Calculated properties

Task: estimate the SCAN result for TiMoAu intermetallic in #129.
Answer: unit cell volume 95.85 Å³ and number of formula units Z 2

Q: What does rVV10 give for Pt3VSe2Te6 in P3m1?
A: The unit cell volume (Z = 1) is 311.6 Å³.

Q: What does MACE-MPA-0 (machine-learned potential) give for Y3MnAl3SiGe in #174?
A: The unit cell volume is 176.1 Å³ and the number of formula units Z is 1.

Q: What does r²SCAN+rVV10 give for L12 YPt3 in #221?
A: The unit cell volume (4 atoms) is 68.25 Å³.

Task: estimate the r2SCAN result for MgAuSb (magnesium gold antimonide) in #216.
Answer: unit cell volume (12 atoms) 271.3 Å³

Q: What does PBEsol give for KAgO2 (potassium silver oxide) in #63?
A: The unit cell volume (16 atoms) is 299.9 Å³ and the volume per atom is 18.74 Å³.

Q: What does LDA give for SnSi6C in #156?
A: The unit cell volume is 151.2 Å³, the number of formula units Z is 1 and the volume per atom is 18.90 Å³.

Q: What does r2SCAN give for Pd2BeSi in Fm-3m?
A: The unit cell volume (16 atoms) is 199.4 Å³ and the volume per atom is 12.46 Å³.

Q: What does PET-OMAD-S+D3(BJ) (machine-learned potential) give for ordered Mg0.5Cd0.5S0.5Se0.5 in #31?
A: The unit cell volume (8 atoms) is 195.6 Å³.

Task: estimate the SevenNet-l3i5 (machine-learned potential) result for K2CuGaF6 (potassium copper gallium fluoride) in #12.
Answer: unit cell volume 379.4 Å³, number of atoms in the cell 20 and volume per atom 18.97 Å³

Task: estimate the optB88-vdW result for Zr5Nb intermetallic in #47.
Answer: unit cell volume 134.0 Å³ and number of formula units Z 1

Task: estimate the LDA result for B20 AuBe.
Answer: unit cell volume (Z = 4) 99.11 Å³